Computed values

Crystal, Symmetry, Functional, Result
tetragonal LaWO4, "I41/a, tetragonal", r2SCAN, unit cell volume (24 atoms) 343.3 Å³
tetragonal Ga2SbBi, "P-4m2, tetragonal", PET-OMAD-S (machine-learned potential), unit cell volume 120.1 Å³; number of formula units Z 1
orthorhombic HgZn2SSe2, "Imm2, orthorhombic", r2SCAN+D4+SOC, unit cell volume 280.1 Å³; number of formula units Z 2; volume per atom 23.35 Å³
tetragonal ZrNb2W3, "P4/mmm, tetragonal", TPSS, unit cell volume 104.1 Å³; number of atoms in the cell 6
cubic Cu3VS4, "P-43m, cubic", optB88-vdW, unit cell volume 148.3 Å³; number of atoms in the cell 8
MoPt3Ni3, P63/m, EAM (force field), unit cell volume 179.9 Å³; number of formula units Z 2; volume per atom 12.85 Å³
cubic BaSrTaNbO6, "F-43m, cubic", LDA, unit cell volume 519.7 Å³; number of atoms in the cell 40
orthorhombic NbCuGe, "Pnma, orthorhombic", r2SCAN, unit cell volume 176.6 Å³; number of atoms in the cell 12
Zr2Be2Pb, Cmmm, r2SCAN, unit cell volume 172.5 Å³; number of atoms in the cell 10
hexagonal HfCo6Si6, "P6/mmm, hexagonal", r2SCAN+rVV10, unit cell volume 151.1 Å³; number of atoms in the cell 13
hexagonal TaRhIr, "P63/mmc, hexagonal", r2SCAN, unit cell volume (Z = 2) 91.08 Å³
Ga3AsS3, Pmn21, r2SCAN+rVV10, unit cell volume 309.3 Å³; number of formula units Z 2; volume per atom 22.09 Å³
orthorhombic perovskite LaGaO3, -, optB86b-vdW, unit cell volume 239.4 Å³; number of formula units Z 4
tetragonal Ni2PdGe, "P4/mmm, tetragonal", PBEsol, unit cell volume 48.73 Å³; number of atoms in the cell 4; volume per atom 12.18 Å³
HgC2Se2, Pc, PET-OMAD-S (machine-learned potential), unit cell volume 269.1 Å³; number of atoms in the cell 10
Ba3Se4, C2/m, r2SCAN+rVV10, unit cell volume (Z = 2) 496.9 Å³
tetragonal InGa2Te4, "I-42m, tetragonal", r2SCAN+rVV10, unit cell volume 458.6 Å³; number of formula units Z 2
monoclinic La3AsP, "C2/m, monoclinic", r2SCAN+D3(BJ)-ATM, unit cell volume (Z = 4) 654.4 Å³
monoclinic Nb2VO6, "C2/m, monoclinic", SevenNet-l3i5 (machine-learned potential), unit cell volume 236.8 Å³; number of atoms in the cell 18; volume per atom 13.16 Å³
cubic ScNi, "Pm-3m, cubic", LDA, unit cell volume 29.23 Å³; number of atoms in the cell 2
monoclinic Cu2MnO4, "P21, monoclinic", r2SCAN, unit cell volume (14 atoms) 135.7 Å³
hexagonal Sr2Ag2PSb, "P-6m2, hexagonal", r2SCAN, unit cell volume 156.6 Å³; number of atoms in the cell 6; volume per atom 26.10 Å³
rhombohedral Rb3YCl6, "R-3, rhombohedral", HSE06, unit cell volume (hexagonal axes) 1090 Å³; number of atoms in the cell 30
rhombohedral Sn2SSe, "R-3m, rhombohedral", PBEsol, unit cell volume (hexagonal axes) 298.5 Å³; number of atoms in the cell 12